{"formula": "SrPd3Bi2", "sg": "C2/m", "xc": "r2SCAN+rVV10", "unit cell volume [Å³]": 536.4, "number of formula units Z": 4, "volume per atom [Å³]": 22.35}
{"formula": "trigonal BaGaGeH", "sg": "P3m1, trigonal", "xc": "r2SCAN", "unit cell volume [Å³]": 85.16, "number of atoms in the cell": 4}
{"formula": "Co2RhAl3", "sg": "Cmmm", "xc": "PET-OMat-S (machine-learned potential)", "unit cell volume [Å³]": 147.6, "number of atoms in the cell": 12, "volume per atom [Å³]": 12.30}
{"formula": "tetragonal ZrAgCuAl", "sg": "P4mm, tetragonal", "xc": "PBE", "unit cell volume (4 atoms) [Å³]": 67.41, "volume per atom [Å³]": 16.85}
{"formula": "rhombohedral Mg4ZnSSe4", "sg": "R3m, rhombohedral", "xc": "PBEsol", "unit cell volume (hexagonal axes) [Å³]": 738.7, "number of formula units Z": 3}
{"formula": "orthorhombic MoIr2", "sg": "Pmmn, orthorhombic", "xc": "r2SCAN", "unit cell volume (12 atoms) [Å³]": 174.7}
{"formula": "SrIr2Al2", "sg": "I4/mmm", "xc": "r2SCAN", "unit cell volume (10 atoms) [Å³]": 190.4}
{"formula": "cubic SnSi7", "sg": "P-43m, cubic", "xc": "PET-OMat-S (machine-learned potential)", "unit cell volume [Å³]": 176.3, "number of formula units Z": 1, "volume per atom [Å³]": 22.04}